DFT results

Within rSCAN, HfGa12 (No. 225) is found to have a computed E_gap of 0.00 eV.

Within HSE06 with spin–orbit coupling, AgZnInTe3 (Cm) is found to have an intrinsic Seebeck coefficient at 600 K of -430 μV K⁻¹ and an intrinsic Seebeck coefficient at 900 K of -294 μV K⁻¹.

Within HSE06@PBE, Tl3AsSe3 (No. 160) is found to have a computed smallest direct gap of 0.745 eV. Measurements on it find a band gap of 1.3 eV.

Within r2SCAN meta-GGA, La2MgPt4Si3 (No. 115) is found to have a width of the energy range where the principal components of Re ε differ in sign of 0.00 eV and an absorptive part ε2 of the interband dielectric function averaged from 800 to 2500 nm of 35.

Within r2SCAN meta-GGA, the (001) surface of CuMnTeO6 (P42nm) (ending in MnO2 over TeO2) is found to have an electron work function of 5.14 eV.

BaSrHf2O6 (No. 123) was studied in DFT (PBEsol) (remark: doubtful), where its directionally averaged hole effective mass (harmonic mean) equals 1.207 mₑ.

Within HSE06 hybrid DFT, Rb3Au2Br (P4/mmm) is found to have a computed E_gap of 1.16 eV.

Nb6ZnSn (No. 65) was studied in r2SCAN meta-GGA (remark: metallic, and in good metals electrons carry most of the heat), where its bulk modulus divided by modulus of rigidity equals 2.93, its longitudinal sound velocity equals 5.33 km/s, its transverse sound velocity equals 2.58 km/s, its average speed of sound equals 2.90 km/s, its T_Debye equals 331 K and its minimal lattice thermal conductivity (k_min) equals 0.85 W/m-K.

iridarsenite (IrAs2) (No. 14) (300 K) was studied in r2SCAN meta-GGA, where its median mean free path Λ of thermal energy carriers equals 140 nm, its median group speed of heat-conducting phonon modes equals 2.8 km/s and its median lifetime of heat-carrying phonons equals 43 ps.

2H-WS2 (No. 194) was studied in r2SCAN with spin–orbit coupling (remark: The undoped crystal's own electrons and holes change the coefficient by 10 μV/K or more up to 10¹⁸ per cm³ at 900 K, and the second set's often at heavier doping and lower temperature too. Those values hang on the gap, and on giving electrons and holes the same relaxation time. r2SCAN usually makes a gap too narrow. HSE06 gives these bands a gap of 1.51 eV), where its undoped electrical conductivity over relaxation time along the a axis at 600 K equals 0.00020 ×10¹⁸ per Ω m s, its undoped electrical conductivity over relaxation time along the a axis at 900 K equals 0.013 ×10¹⁸ per Ω m s, its undoped conductivity σ along lattice vector c divided by scattering time τ at 600 K equals 0.00017 ×10¹⁸ per Ω m s and its undoped conductivity σ along lattice vector c divided by scattering time τ at 900 K equals 0.010 ×10¹⁸ per Ω m s.

Within r2SCAN+rVV10, Sb2Po2S (No. 166) is found to have a colour parameter L* of 86, a CIE a* of -2, a b* of -1 and a CIE 1976 a,b chroma of 2.

GeTe2F12 (Pnnm) (at 300 K) was studied in r2SCAN+rVV10, where its median mean free path Λ of thermal energy carriers equals 3.8 nm, its median group speed of heat-conducting phonon modes equals 1.4 km/s and its median lifetime of heat-carrying phonons equals 2.4 ps.

Within r2SCAN meta-GGA, Sc2Mg2Ni (No. 139) is found to have a spectral reflectance R(λ) at 450 nm of 52 %, a spectral reflectance R(λ) at 550 nm of 58 %, a spectral reflectance R(λ) at 633 nm of 60 % and a spectral reflectance R(λ) at 650 nm of 60 %.

Ag4Zn2Sn (No. 139) was studied in r2SCAN meta-GGA, where its Ag 4d electron count per atom (filled states) equals 9.9, its occupied Ag 4d band center relative to the Fermi level equals -5.06 eV, its Zn 3d electron count per atom (filled states) equals 10, its occupied Zn 3d band center relative to the Fermi level equals -7.55 eV, its Sn 5s electron count per atom (filled states) equals 1.8 and its occupied Sn 5s band center relative to the Fermi level equals -6.83 eV.

The Ag 3d core level of BaAgSeF (P4/nmm) (reference: silver, in space group 225) was studied in r2SCAN meta-GGA, where its EB referred to the valence-band maximum (VBM) equals 367.81 eV, its core-level shift equals -0.49 eV, its initial-state shift equals -1.47 eV and its core-hole screening contribution to the binding energy shift equals 0.98 eV.

Zn4PdO5 (No. 131) (temperature: 300, grain: 20) was studied in Boltzmann equation in r2SCAN, where its direction-averaged lattice contribution to the thermal conductivity at room temperature from Boltzmann transport theory at the r2SCAN level equals 27.38 W/m-K, its minimum over directions of the lattice thermal conductivity κl at room temperature from r2SCAN Boltzmann transport equals 17.14 W/m-K, its κL,max/κL,min at room temperature (r2SCAN, BTE) equals 1.90, its average phonon linewidth-to-frequency ratio at room temperature from the Boltzmann transport equation with r2SCAN equals 0.67 %, its proportion of κL due to wave-like phonon tunnelling at room temperature (Boltzmann equation, r2SCAN) equals 1.46 % and its r2SCAN orientationally averaged lattice thermal conductivity κ_lat for 20 nm grains at room temperature equals 7.8 W/m-K.

Within r2SCAN and r2SCAN+rVV10, In7AlSb8 (No. 216) is found to have a high-frequency dielectric constant ε∞ of 14.4, an ε_ionic of 1.93, an index of refraction of 3.80, a n_max − n_min of 0.000, a below-gap reflectance of 0.340 and an electronic dipole polarizability of 106 Å³ per formula unit.

La2GdMg3Rh2Pt (Amm2) was studied in r2SCAN meta-GGA, where its asymmetry parameter η of the La EFG tensor equals 0.92, its La NQCC (absolute value) equals 16.7 MHz, its highest ν_NQR(La) equals 3.24 MHz and its Vzz(Gd) equals -3.53 ×10²¹ V/m².

Within r2SCAN+rVV10, Nd2CuTe4 (No. 4) is found to have a shear modulus of 30 GPa and a modulus of elasticity of 77 GPa.

Ba3SSe2 (Immm) was studied in r2SCAN+D3(BJ)+SOC, where its volume equals 34.9 A^3/atom.

L12 Ni3Ge (No. 221) was studied in G₀W₀@r2SCAN, where its inelastic lifetime τ of 2 eV electrons in the G0W0 approximation equals 7.4 fs, its λ_IMFP of electrons at an energy of 2 eV (G0W0) equals 7.0 nm, its λ_IMFP of electrons at an energy of 5 eV (G0W0) equals 1.9 nm, its inelastic lifetime τ of 2 eV holes in the G0W0 approximation equals 2.2 fs and its inelastic scattering length of holes at 2 eV in the G0W0 approximation equals 0.4 nm.

Zn on In's site in AgZn2InS4 (I-42m) (in the growth that favours it most) was studied in r2SCAN with HSE06 band edges (remark: further charges may be stable), where its defect formation energy at mid-gap equals 0.26 eV.

NbPt2 (No. 71) was studied in HSE03+SOC, where its computed E_gap equals 0.00 eV.

TbSnGe (No. 63) was studied in r2SCAN meta-GGA, where its E_form equals -0.70 eV atom⁻¹.